DFT results

Compound & Space group & System & Method & Relative coherence contribution to the lattice thermal conductivity at 300 K (BTE, r2SCAN, one element's mass changed) [%] & Four-phonon scattering fraction for heat-carrying modes at 300 K from the Boltzmann transport equation with r2SCAN and an altered atomic mass for one element [%] & Phonon MFP at 50% κL accumulation at 300 K from the r2SCAN BTE with the atomic mass of one element modified [nm] & κL along a at 300 K (BTE, r2SCAN, one element's mass modified) [W m⁻¹ K⁻¹] & r2SCAN lattice thermal conductivity κ_lat in the b direction at 300 K from the Boltzmann transport equation with one element's mass altered [W m⁻¹ K⁻¹] & κL along c at 300 K (r2SCAN BTE, mass of one atomic species changed) [W m⁻¹ K⁻¹] \\
\hline
trigonal NdHfSbO₆ & P312 & temperature: 300, grain: 20, mass of: Nd, mass: 45.0 & Boltzmann equation in r²SCAN, with Nd's mass set to 45 & 3.15 & 3.4 & 45.6 & 8.80 & 8.80 & 6.02 \\
CaCo2O4 & Pnma & temperature: 300, mass of: Co, mass: 102.9 & Boltzmann equation in r²SCAN, with Co's mass set to 102.9 & 1.04 & 2.9 & 59.8 & 17.45 & 54.27 & 18.50 \\
rhombohedral Sr₂PCl & R3̄m & temperature: 300, mass of: Sr, mass: 40.1 & Boltzmann equation in r²SCAN+rVV10, with Sr's mass set to 40.1 & 3.71 & 23.7 & 9.8 & 3.46 & 3.46 & 2.20 \\
ordered Hf₀.₅Zr₀.₅O₂ & Cmmm & temperature: 300, grain: 20, mass of: Hf, mass: 118.7 & Boltzmann equation in r²SCAN, with Hf's mass set to 118.7 & 1.64 & 5.6 & 35.7 & 17.15 & 16.74 & 27.99 \\
tetragonal LiAlTe₂ & I4̄2d & temperature: 300, mass of: Li, mass: 107.9 & Boltzmann equation in r²SCAN, with Li's mass set to 107.9 & 2.65 & 12.7 & 110.8 & 2.66 & 2.66 & 3.04 \\
InO & I4/mmm & temperature: 300, mass of: O, mass: 79.0 & Boltzmann equation in r²SCAN+rVV10, with O's mass set to 79 & 1.14 & 7.3 & 90.0 & 20.13 & 20.13 & 13.22 \\
zabuyelite (Li₂CO₃) & - & temperature: 300, mass of: Li, mass: 23.0 & Boltzmann equation in r²SCAN, with Li's mass set to 23 & 9.26 & 30.2 & 22.5 & 6.75 & 5.44 & 3.57 \\